Calculated properties

r2SCAN+rVV10 run on C₈H₈Ag₂N₆O₇S (space group Cc) finished: formation energy per atom = -0.2 eV atom⁻¹
PBEsol run on BeS₃SeZn₃ (space group R3m) finished: formation energy per atom = -0.8 eV atom⁻¹
r2SCAN+rVV10 run on silver zinc tin sulfide (space group I4̄2m) finished: formation energy per atom = -0.5 eV atom⁻¹
LDA run on Cl₂HY (space group P6₃/mmc) finished: formation energy per atom = -2.0 eV atom⁻¹